DFT results

Crystal, Space group, Method, Enthalpy of formation [eV atom⁻¹]
monoclinic Na3Cu2FeO6, C2/m, r2SCAN+U, -1.39